Q: What does r2SCAN give for Nb5Mo4Al (P4/mmm)?
A: The reflectance (450 nm) is 57 %, the reflectance (550 nm) is 61 %, the reflectance (633 nm) is 63 % and the reflectance (650 nm) is 63 %.

Q: What does r2SCAN give for NbV3Mo2 (P4/mmm)?
A: The reflectance (450 nm) is 56 %, the reflectance (550 nm) is 61 %, the reflectance (633 nm) is 61 % and the reflectance (650 nm) is 61 %.

Q: What does r2SCAN give for Sc2Zr2Zn (#139)?
A: The reflectance (450 nm) is 50 %, the reflectance (550 nm) is 48 %, the reflectance (633 nm) is 58 % and the reflectance (650 nm) is 60 %.

Task: estimate the r2SCAN+rVV10 result for Y8Si3AsTe4 (#166).
Answer: reflectance (450 nm) 33 %, reflectance (550 nm) 35 %, reflectance (633 nm) 39 % and reflectance (650 nm) 39 %

Q: What does r2SCAN give for Zr6IrPd5 (#71)?
A: The reflectance (450 nm) is 34 %, the reflectance (550 nm) is 54 %, the reflectance (633 nm) is 65 % and the reflectance (650 nm) is 66 %.

Q: What does r2SCAN give for Cu2Ag2Au3 (Cmmm)?
A: The reflectance (450 nm) is 55 %, the reflectance (550 nm) is 66 %, the reflectance (633 nm) is 75 % and the reflectance (650 nm) is 78 %.

Task: estimate the r2SCAN result for Ni2S (#15).
Answer: reflectance (450 nm) 43 %, reflectance (550 nm) 51 %, reflectance (633 nm) 51 % and reflectance (650 nm) 51 %

Task: estimate the r2SCAN result for Hf4AlC2O (#187).
Answer: reflectance (450 nm) 44 %, reflectance (550 nm) 52 %, reflectance (633 nm) 56 % and reflectance (650 nm) 55 %

Q: What does r2SCAN give for Li8Sm7Ge10 (#65)?
A: The reflectance (450 nm) is 46 %, the reflectance (550 nm) is 47 %, the reflectance (633 nm) is 46 % and the reflectance (650 nm) is 46 %.

Q: What does r2SCAN give for Sr2Ir2Ga3 (#12)?
A: The reflectance (450 nm) is 38 %, the reflectance (550 nm) is 45 %, the reflectance (633 nm) is 52 % and the reflectance (650 nm) is 53 %.

Q: What does r2SCAN give for Ta3Nb2Mo2 (#166)?
A: The reflectance (450 nm) is 55 %, the reflectance (550 nm) is 56 %, the reflectance (633 nm) is 58 % and the reflectance (650 nm) is 58 %.

Q: What does r2SCAN give for CaPtAl2Si (I4mm)?
A: The reflectance (450 nm) is 56 %, the reflectance (550 nm) is 54 %, the reflectance (633 nm) is 50 % and the reflectance (650 nm) is 49 %.

Q: What does r2SCAN give for HfRhPdIn (#216)?
A: The reflectance (450 nm) is 44 %, the reflectance (550 nm) is 36 %, the reflectance (633 nm) is 33 % and the reflectance (650 nm) is 35 %.

Task: estimate the r2SCAN result for Ti4NiZn5 (#123).
Answer: reflectance (450 nm) 50 %, reflectance (550 nm) 49 %, reflectance (633 nm) 52 % and reflectance (650 nm) 52 %

Task: estimate the r2SCAN result for TiTc4Al (#65).
Answer: reflectance (450 nm) 64 %, reflectance (550 nm) 59 %, reflectance (633 nm) 59 % and reflectance (650 nm) 59 %

Q: What does r2SCAN+rVV10 give for SrInAs (Pnma)?
A: The reflectance (450 nm) is 44 %, the reflectance (550 nm) is 43 %, the reflectance (633 nm) is 40 % and the reflectance (650 nm) is 39 %.

Task: estimate the r2SCAN result for Mg4Co7P6 (#229).
Answer: reflectance (450 nm) 49 %, reflectance (550 nm) 55 %, reflectance (633 nm) 53 % and reflectance (650 nm) 54 %

Q: What does r2SCAN give for TaMoFe (#129)?
A: The reflectance (450 nm) is 57 %, the reflectance (550 nm) is 57 %, the reflectance (633 nm) is 57 % and the reflectance (650 nm) is 57 %.

Task: estimate the r2SCAN result for NiPd3Zn4 (#139).
Answer: reflectance (450 nm) 50 %, reflectance (550 nm) 58 %, reflectance (633 nm) 61 % and reflectance (650 nm) 61 %

Q: What does r2SCAN give for Ti6Ni7Al16 (#225)?
A: The reflectance (450 nm) is 47 %, the reflectance (550 nm) is 55 %, the reflectance (633 nm) is 56 % and the reflectance (650 nm) is 55 %.

Task: estimate the r2SCAN result for LaPdGe3 (#107).
Answer: reflectance (450 nm) 58 %, reflectance (550 nm) 57 %, reflectance (633 nm) 61 % and reflectance (650 nm) 61 %

Task: estimate the r2SCAN result for Rh4Sn5 (#69).
Answer: reflectance (450 nm) 50 %, reflectance (550 nm) 56 %, reflectance (633 nm) 59 % and reflectance (650 nm) 59 %

Task: estimate the r2SCAN result for Sr2Ag4ZnIn3 (P-4m2).
Answer: reflectance (450 nm) 68 %, reflectance (550 nm) 77 %, reflectance (633 nm) 76 % and reflectance (650 nm) 77 %

Task: estimate the r2SCAN+rVV10 result for Sn3Sb (#21).
Answer: reflectance (450 nm) 83 %, reflectance (550 nm) 83 %, reflectance (633 nm) 83 % and reflectance (650 nm) 83 %